With r2SCAN meta-GGA, we obtain for cubic ordered PdAl₁.₇₅In₀.₂₅ (#215) a mean linear thermal expansivity at room temperature of 10.13 ppm/K, a thermodynamic Grüneisen parameter γ_th at room temperature of 1.630, a C_p(300 K) of 70.95 J/(mol K) and a S_298.15 of 91.83 J/(mol K).

Calculations on tetragonal IrPt₈ (#139) with r2SCAN meta-GGA yield an energy above the convex hull of 41 meV per atom, a cohesive energy of 5.80 eV per atom, a Fermi-level density of states of 1.80 per eV per atom, a band-structure Sommerfeld coefficient γ_band of 38.07 mJ/(mol K²), a density of 21.32 g cm⁻³ and a spin-orbit-corrected formation energy per atom of 0.039 eV per atom.